Calculated properties

r2SCAN gives a random alloy of Mg2Ge0.886Si0.114 (Fm-3m) a mixing energy of 0.0 meV atom⁻¹, a regular solution parameter Ω of 0.000 eV per shared site, a density of 2.99 g cm⁻³ and a unit-cell volume increase over the Vegard value of 0.0 %.
r2SCAN predicts that a random substitutional alloy of AgGa0.1Al0.9O2 (R-3m) has a mixing energy of 1.8 meV atom⁻¹, a regular solution parameter Ω of 0.081 eV per shared site, a density of 6.40 g cm⁻³ and a unit-cell volume increase over the Vegard value of 0.0 %.